Cu2Zn5 (space group C2/c) was studied in r²SCAN, where its unscreened Drude plasma energy equals 8.53 eV, its minimum Drude plasma frequency over polarization directions equals 8.08 eV, its ħω of the lowest plasmon equals 12.29 eV, its localized surface plasmon resonance quality factor −ε1/ε2 at 633 nm equals 0.13, its absorptance averaged over the solar spectrum in the opaque limit equals 24 % and its visible transmittance T_vis at a film thickness of 10 nm equals 22 %.

Within r²SCAN, SrMo6Se4S4 (space group P1) is found to have a shear modulus G of 30.2 GPa, a tensile modulus of 78.1 GPa, a Poisson ratio (ν) of 0.29, a density ρ of 5.94 g/cm³, a bulk modulus B of 59.9 GPa and a universal anisotropic index of 1.3.

Within GGA-PBEsol, Mg2HgO3 (space group Pmmm) is found to have a minimum optical phonon frequency ω_min at the Γ point (imaginary modes negative) of -47.05 cm⁻¹.

Within r²SCAN+rVV10, C10H18FNO3 (space group P21) is found to have a minimum hydrogen–oxygen bond distance d_min of 0.98 Å, a minimum carbon–hydrogen bond distance d_min of 1.09 Å, a minimum carbon–oxygen bond distance d_min of 1.23 Å, a minimum carbon–nitrogen bond distance d_min of 1.35 Å and a minimum carbon–fluorine bond distance d_min of 1.41 Å.

Within r²SCAN, Nb2(PO4)3 (space group C2/c) is found to have a mean Nb spin magnetic moment including the spin polarization it induces of 0.50 μ_B.

Co3Si (space group P63/mmc) was studied in r²SCAN, where its density ρ equals 8.03 g/cm³, its decomposition energy (negative if stable) equals 96 meV/atom, its cohesive energy of the solid equals 4.86 eV atom⁻¹ and its density of states at the Fermi level equals 0.57 per eV per atom.

Within r²SCAN, NbVAl6 (space group P4/mmm) is found to have a bulk modulus K of 134 GPa.

Zr6AlGe (space group Fm-3m) was studied in r²SCAN, where its mean atomic volume equals 20.6 Å3/atom.

Within r²SCAN+U shifted to the HSE06 gap, Sr3CoTaO7 (space group Aea2) is found to have a RI (long-wavelength limit) of 2.05, a clamped-ion dielectric permittivity ε(∞) of 4.22, a refractive index at 589 nm of 2.13, a long-wavelength birefringence of 0.056, a Δn(589 nm) of 0.092 and a threshold energy for direct absorption of 1 per micrometer of 3.00 eV.

Within r²SCAN, TmCoGa5 (space group P4/mmm) is found to have an abs. cross section per particle volume (small sphere in water, 400–700 nm) of 9.1 μm²/μm³ and an abs. cross section per particle volume (small sphere in water, 700–1350 nm) of 5.2 μm²/μm³.

Within r²SCAN + spin-orbit coupling, PbCdO3 (space group Pnma) (remark: The undoped crystal's own electrons and holes change the coefficient by 10 μV/K or more up to 10¹⁹ per cm³ at 300 K, up to 10²⁰ at 600 K and up to 10²¹ at 900 K, and the second set's often at heavier doping and lower temperature too. Those values, of which some even have their sign reversed, hang on the gap, and on giving electrons and holes the same relaxation time. r2SCAN usually makes a gap too narrow) is found to have a Seebeck coefficient at zero doping and 900 K with 1/τ(E) ∝ DOS(E) of -65 uV/K.

Within derived from AMSET without the carriers' screening of phonons (r²SCAN's bands fitted to HSE06's, with spin-orbit coupling), and from the phonons' Boltzmann equation (r²SCAN), MgCd2O3 (space group Cmc21) is found to have a ZT_max (p-type, T = 900 K, κph scaled from 300 K) of 0.111.

Within r²SCAN, BaCu2Ga (space group R-3m) is found to have an energy below which phonons contribute half of the electrical resistivity at 77 K of 7.5 meV.

Nb5Pb (space group Cmmm) was studied in DFT-LDA, where its density of states N(E) averaged over approximately EF ± 0.2 eV equals 0.873 states/eV per atom.

Rb3K2AuP2 (space group R-3m) was studied in HSE, where its theoretical electronic band gap equals 1.80 eV.

Within r²SCAN+rVV10, R-3m KLaTe2(01-12)/I-42d copper gallium sulfide (101) is found to have a W_sep of 0.719 J/m^2, a minimum distance across the interface d_min of 2.53 Å and an interface dipole (ID) of -0.161 eV.

Within HSE, RbScSe2 (space group R3m) is found to have a ΔHf of -1.79 eV atom⁻¹.

Within r²SCAN, Sb6MoO12 (space group R-3) (remark: doubtful) is found to have a me* of 1.37 m0.

tetragonal silver gallium disulfide was studied in r²SCAN + spin-orbit coupling, where its thermoelectric power of the undoped crystal parallel to the a axis at 900 K equals -674 uV/K and its c-axis Seebeck coefficient αc (undoped, T = 900 K) equals -717 uV/K.

A vanadium atom occupying a La lattice site in rhombohedral lanthanum oxide fluoride was studied in r²SCAN with HSE06 band edges, where its E_ZPL (electron capture, initial charge +2) equals 3.07 eV, its reorganization energy for electron capture by the q = +2 defect equals 1.36 eV, its average phonon energy ⟨ħω⟩ for electron trapping at a defect of charge +2 equals 78 meV, its S (Huang–Rhys, lower bound) for e⁻ capture at q = +2 equals 17.4 and its emission maximum assuming radiative electron capture by a center of charge +2 equals 1.71 eV.

non-crystalline Al19.4Zr17.2O63.4 was studied in r²SCAN+rVV10 (remark: a learned potential made the glass), where its isochoric specific heat capacity from harmonic phonons at 500 K equals 0.695 kJ/(kg K) and its isochoric specific heat capacity from harmonic phonons at 600 K equals 0.725 kJ/(kg K).

Within r²SCAN, MgTiNi2Bi2 (space group I-42d) (600 K) is found to have a median mean free path of heat-carrying phonons of 28 nm, a thermal-conductivity-weighted median phonon group velocity of 2.2 km s⁻¹ and a thermal-conductivity-weighted median phonon lifetime of 11 ps.

Within r²SCAN, YMg2Pd5 (space group I4/mmm) is found to have a ΔHf of -0.78 eV atom⁻¹.

Within r²SCAN, Ba2Pd6SnB (space group R-3m) is found to have a (ρλ)_max (worst transport axis) of 26.4 ×10⁻¹⁶ Ω m².

C12H14N2O8S2 (space group P21/c) was studied in HSE, where its theoretical lowest direct bandgap equals 4.73 eV and its theoretical band gap including spin-orbit coupling equals 4.69 eV.

Within r²SCAN, Y2PtCuAl4 (space group Amm2) is found to have a total DOS at the Fermi energy calculated with SOC of 0.23 per eV per atom and an atomization energy per atom with SOC of 4.74 eV atom⁻¹.

Within GGA-PBEsol, Sr2MgB2S6 (space group C2/m) is found to have a ΔHf of -1.24 eV atom⁻¹.

C6H9NO3 (space group Pca21) was studied in r²SCAN+rVV10, where its occupation n_2p per N atom equals 3.8 and its centroid of the occupied N 2p PDOS (E_VBM = 0) equals -4.76 eV.

ZrTi2InB (space group P4/mmm) was studied in r²SCAN, where its Ti quadrupolar coupling magnitude equals 75.9 MHz, its highest Ti NQR frequency equals 16.3 MHz, its In-site Vzz equals 3.70 ×10²¹ V/m², its asymmetry parameter η of the In EFG tensor equals 0.11, its In quadrupolar coupling magnitude equals 69.0 MHz and its highest In NQR frequency equals 11.5 MHz.

SrIr2 (space group P63/mmc) was studied in r²SCAN, where its avg. Bader charge (Sr) equals 1.32 e and its avg. Bader charge (Ir) equals -0.66 e.

Within r²SCAN, Li6Ho(BO3)3 (space group P21/c) (remark: 4f levels left out) is found to have an energy above hull (E_hull) of 2 meV/atom and a density ρ of 3.43 g/cm³.

A (100) film of NbNiAs (film thickness ~9 Å) was studied in r²SCAN, where its density of states N(E) averaged over approximately EF ± 0.2 eV equals 0.636 states/eV per atom.